Calculated properties

At the DFT (PBEsol) level, Sr2CaMgO4 in I-4m2 shows a volume of the unit cell (16 atoms) of 229.2 Å³.
At the DFT (r2SCAN) level, Al4TeS8 in F-43m shows a volume of the unit cell of 1065 Å³ and a number of formula units Z of 4.